Crystal, Space group, Functional, Result
SnTiReTe6, Cm, DFT (PBE), unit cell volume 554.9 Å³; number of formula units Z 2
Zr3Pb, Pm-3m, DFT (r2SCAN), unit cell volume (4 atoms) 91.36 Å³
Zr2NiSiP, C2/m, DFT (PBE), unit cell volume 314.2 Å³; number of atoms in the cell 20; volume per atom 15.71 Å³
baddeleyite-type titanium dioxide, P21/c, optB88-vdW, unit cell volume 118.1 Å³; number of formula units Z 4
AlSiO3, P-31m, PET-MAD-S 1.6 (machine-learned potential), unit cell volume (Z = 2) 107.2 Å³
tin(IV) fluoride, C2/c, HSE06+D3, unit cell volume 237.0 Å³; number of atoms in the cell 20
Nb4W5, I4/mmm, DFT (r2SCAN), unit cell volume 300.5 Å³; number of formula units Z 2
K2AlInO4, P2/m, MACE-MPA-0+D3(BJ) (machine-learned potential), unit cell volume 104.4 Å³; number of formula units Z 1
GaInSb2, C2/m, PET-OMAD-S (machine-learned potential), unit cell volume (8 atoms) 197.7 Å³
PtBr4, I41/a, r2SCAN+rVV10, unit cell volume (40 atoms) 1137 Å³
B2 FeCo, Pm-3m, optB88-vdW, unit cell volume 23.02 Å³; number of formula units Z 1; volume per atom 11.51 Å³
Ca6TeO6(O2)3, R-3, DFT (r2SCAN), unit cell volume (hexagonal axes) 772.9 Å³; number of atoms in the cell 57
Sr2Pt, Fm-3m, DFT (r2SCAN), unit cell volume (Z = 4) 397.3 Å³
CaCd2Si2, I4/mmm, DFT (r2SCAN), unit cell volume 215.3 Å³; number of atoms in the cell 10
HfCuSi2, P4/nmm, SevenNet-l3i5 (machine-learned potential), unit cell volume 122.1 Å³; number of atoms in the cell 8
TiV2NbO8, Pm, DFT (PBEsol), unit cell volume 201.5 Å³; number of atoms in the cell 12
RbOsReO8, I-4, DFT (r2SCAN), unit cell volume (22 atoms) 457.2 Å³
LuCuAl, P-62m, DFT (r2SCAN), unit cell volume (Z = 3) 160.9 Å³; volume per atom 17.88 Å³
Rh4PtAl5, P4/mmm, PET-OMat-S (machine-learned potential), unit cell volume (Z = 1) 137.7 Å³
Al3As2P, Cmc21, GFN1-xTB (tight binding), unit cell volume (24 atoms) 515.7 Å³
Fe2RuBr8, C2/m, r2SCAN+U+rVV10, unit cell volume 626.6 Å³; number of atoms in the cell 22; volume per atom 28.48 Å³
LuRh2PtB, P4/mmm, AM05, unit cell volume (5 atoms) 71.68 Å³; volume per atom 14.34 Å³
SnGe6Si, P3m1, PET-MAD-S 1.6 (machine-learned potential), unit cell volume (8 atoms) 192.5 Å³
RbLi2Sb, R-3m, HSE12, "unit cell volume (hexagonal axes, Z = 3) 357.5 Å³"